## AgKRbAs [P21/m, #11]
r²SCAN results
unit cell volume: 251.1 Å³
number of atoms in the cell: 8

## GdNiSb [F-43m]
r²SCAN results
unit cell volume (12 atoms): 259.0 Å³

## delta-TaN [Fm-3m]
GGA-PBEsol results
unit cell volume (Z = 4): 83.94 Å³

## Pb2MoO5 [C2/m]
GGA-PBEsol results
unit cell volume: 552.3 Å³
number of atoms in the cell: 32

## AgCs2Cl4 [P4/mmm, #123]
HSEsol results
unit cell volume: 262.1 Å³
number of atoms in the cell: 7

## Hf3TiZn4 [P4/mmm]
r²SCAN results
unit cell volume: 136.2 Å³
number of formula units Z: 1

## Ti6Co5Cu [Immm]
EAM (force field) results
unit cell volume (24 atoms): 342.3 Å³

## Sr2SBr2 [R-3m, #166]
vdW-DF-cx results
unit cell volume (hexagonal axes): 487.0 Å³
number of formula units Z: 3

## MgCdO2 [R-3m]
HSE results
unit cell volume (hexagonal axes): 134.5 Å³
number of formula units Z: 3

## LiMnAlF6 [P321]
PBE+U results
unit cell volume: 306.2 Å³
number of formula units Z: 3

## Zn4CO [Pm, #6]
r²SCAN results
unit cell volume (Z = 12): 936.7 Å³

## PdCs2Br4 [C2/m, #12]
r²SCAN results
unit cell volume (Z = 2): 580.2 Å³
volume per atom: 41.44 Å³

## Ag4Pt3 [C2/m, #12]
r²SCAN results
unit cell volume: 227.9 Å³
number of formula units Z: 2

## PtNb [P2/m, #10]
SCAN+rVV10 results
unit cell volume: 94.30 Å³
number of atoms in the cell: 6

## Al2Zn2Pd3 [R-3m, #166]
GGA-PBEsol results
unit cell volume (hexagonal axes): 315.0 Å³
number of atoms in the cell: 21
volume per atom: 15.00 Å³

## orthorhombic tridymite (SiO2) [C2221, #20]
non-SCC DFTB (tight binding) results
unit cell volume (Z = 8): 333.8 Å³